First-principles data

Crystal; Space group; Functional; Result
Sc3RhPt2Ga3; P-62m; r2SCAN; "elastic stiffness constant C11 218 GPa; elastic stiffness constant C12 111 GPa; elastic stiffness constant C13 114 GPa; elastic stiffness constant C33 132 GPa; elastic stiffness constant C44 58.6 GPa"
Cu2GeMgTe4; I-42m; r²SCAN+rVV10 and r²SCAN; "elastic stiffness constant C11 71.3 GPa; elastic stiffness constant C12 45.0 GPa; elastic stiffness constant C13 43.6 GPa; elastic stiffness constant C33 68.9 GPa; elastic stiffness constant C44 28.9 GPa; elastic stiffness constant C66 30.6 GPa"
La2Mg5Y; I4/mmm; r2SCAN; "elastic stiffness constant C11 68.9 GPa; elastic stiffness constant C12 4.7 GPa; elastic stiffness constant C13 34.0 GPa; elastic stiffness constant C33 50.1 GPa; elastic stiffness constant C44 36.3 GPa; elastic stiffness constant C66 6.9 GPa"
FeCo2; C2/m; r2SCAN; "elastic stiffness constant C44 153 GPa; elastic stiffness constant C55 124 GPa; elastic stiffness constant C66 150 GPa; elastic stiffness constant C15 -39.4 GPa; elastic stiffness constant C25 0.0 GPa; elastic stiffness constant C35 37.6 GPa"
BCCl2NSr3; Pnma; r2SCAN; "elastic stiffness constant C44 1.5 GPa; elastic stiffness constant C55 16.4 GPa; elastic stiffness constant C66 27.5 GPa"
CuF6Ge; P-1; r2SCAN; "elastic stiffness constant C11 76.8 GPa; elastic stiffness constant C12 0.0 GPa; elastic stiffness constant C13 35.4 GPa; elastic stiffness constant C22 56.4 GPa; elastic stiffness constant C23 30.9 GPa; elastic stiffness constant C33 111 GPa"
HgSe2Zn; Cm; r²SCAN+rVV10; "elastic stiffness constant C11 97.4 GPa; elastic stiffness constant C12 37.0 GPa; elastic stiffness constant C13 45.6 GPa; elastic stiffness constant C22 88.8 GPa; elastic stiffness constant C23 49.5 GPa; elastic stiffness constant C33 88.5 GPa"
MgZn2Ga8; C2/m; r2SCAN; elastic stiffness constant C46 -1.4 GPa
Co4PtTi5; P4/mmm; r2SCAN; "elastic stiffness constant C11 220 GPa; elastic stiffness constant C12 123 GPa; elastic stiffness constant C13 146 GPa; elastic stiffness constant C33 246 GPa; elastic stiffness constant C44 86.0 GPa; elastic stiffness constant C66 86.0 GPa"
Cu3NbS2Te2; Cmm2; r2SCAN; "elastic stiffness constant C44 20.9 GPa; elastic stiffness constant C55 19.4 GPa; elastic stiffness constant C66 30.6 GPa"
Bi2Ca2Zn; Cmc21; r²SCAN+rVV10; "elastic stiffness constant C44 14.4 GPa; elastic stiffness constant C55 30.4 GPa; elastic stiffness constant C66 37.3 GPa"
PbO2; I4/m; r2SCAN; "elastic stiffness constant C11 70.9 GPa; elastic stiffness constant C12 67.0 GPa; elastic stiffness constant C13 60.5 GPa; elastic stiffness constant C33 200 GPa; elastic stiffness constant C44 31.9 GPa; elastic stiffness constant C66 15.4 GPa"
La4NNi2; C2/m; r2SCAN; elastic stiffness constant C46 2.2 GPa
NbNd3O7; Pnma; r2SCAN; "elastic stiffness constant C44 66.0 GPa; elastic stiffness constant C55 63.5 GPa; elastic stiffness constant C66 101 GPa"
B2 YIn; Pm-3m; r2SCAN; "elastic stiffness constant C11 70.6 GPa; elastic stiffness constant C12 56.8 GPa; elastic stiffness constant C44 49.1 GPa"
As2PdS3Sc6; C2/m; r2SCAN; "elastic stiffness constant C11 194 GPa; elastic stiffness constant C12 42.7 GPa; elastic stiffness constant C13 49.2 GPa; elastic stiffness constant C22 167 GPa; elastic stiffness constant C23 77.7 GPa; elastic stiffness constant C33 161 GPa"